Task: estimate the r2SCAN result for YMgFe4 (F-43m, no. 216).
Answer: unscreened plasma frequency 3.52 eV, root mean square (RMS) electron velocity on the Fermi surface 3.89 ×10⁵ m/s, bulk resistivity × electron mean free path 19.8 ×10⁻¹⁶ Ω m² and transport spin polarization 69 %

Q: What does r2SCAN give for HfZrGe2 (R-3m)?
A: The unscreened plasma frequency is 2.88 eV, the root mean square (RMS) electron velocity on the Fermi surface is 5.50 ×10⁵ m/s, the bulk resistivity × electron mean free path is 35.3 ×10⁻¹⁶ Ω m², the min. plasma freq. is 2.86 eV, the largest principal plasma frequency is 2.92 eV and the electrical resistivity times electron mean free path (ρ·λ) for transport along the best axis is 34.2 ×10⁻¹⁶ Ω m².

Task: estimate the r2SCAN result for Y10Ga3Bi3 (P-62m, no. 189).
Answer: unscreened plasma frequency 1.47 eV, root mean square (RMS) electron velocity on the Fermi surface 2.25 ×10⁵ m/s, bulk resistivity × electron mean free path 55.4 ×10⁻¹⁶ Ω m², min. plasma freq. 1.24 eV, largest principal plasma frequency 1.58 eV and electrical resistivity times electron mean free path (ρ·λ) for transport along the best axis 52.4 ×10⁻¹⁶ Ω m²

Task: estimate the r2SCAN result for FeCoPt (P6_3/mmc, no. 194).
Answer: unscreened plasma frequency 5.00 eV, root mean square (RMS) electron velocity on the Fermi surface 7.20 ×10⁵ m/s, bulk resistivity × electron mean free path 15.7 ×10⁻¹⁶ Ω m², min. plasma freq. 4.50 eV, largest principal plasma frequency 5.88 eV and electrical resistivity times electron mean free path (ρ·λ) for transport along the best axis 12.5 ×10⁻¹⁶ Ω m²

Task: estimate the r2SCAN result for KCl2F8 (I422, no. 97).
Answer: unscreened plasma frequency 0.12 eV, root mean square (RMS) electron velocity on the Fermi surface 0.08 ×10⁵ m/s, bulk resistivity × electron mean free path 273 ×10⁻¹⁶ Ω m², min. plasma freq. 0.11 eV, largest principal plasma frequency 0.15 eV and electrical resistivity times electron mean free path (ρ·λ) for transport along the best axis 197 ×10⁻¹⁶ Ω m²

Task: estimate the r2SCAN result for Mg5Ni9P7 (P-6, no. 174).
Answer: unscreened plasma frequency 1.78 eV, root mean square (RMS) electron velocity on the Fermi surface 1.80 ×10⁵ m/s, bulk resistivity × electron mean free path 29.9 ×10⁻¹⁶ Ω m², min. plasma freq. 1.17 eV, largest principal plasma frequency 2.61 eV and electrical resistivity times electron mean free path (ρ·λ) for transport along the best axis 14.5 ×10⁻¹⁶ Ω m²

Task: estimate the r2SCAN+rVV10 result for La3BiNTe (P2_1/m, no. 11).
Answer: unscreened plasma frequency 2.11 eV, root mean square (RMS) electron velocity on the Fermi surface 3.44 ×10⁵ m/s, bulk resistivity × electron mean free path 40.4 ×10⁻¹⁶ Ω m², min. plasma freq. 1.78 eV, largest principal plasma frequency 2.41 eV and electrical resistivity times electron mean free path (ρ·λ) for transport along the best axis 32.1 ×10⁻¹⁶ Ω m²

Q: What does r2SCAN give for TiTaMnFe (P4mm, no. 99)?
A: The unscreened plasma frequency is 3.21 eV, the root mean square (RMS) electron velocity on the Fermi surface is 4.40 ×10⁵ m/s, the bulk resistivity × electron mean free path is 23.0 ×10⁻¹⁶ Ω m², the min. plasma freq. is 2.66 eV, the largest principal plasma frequency is 3.45 eV and the electrical resistivity times electron mean free path (ρ·λ) for transport along the best axis is 19.7 ×10⁻¹⁶ Ω m².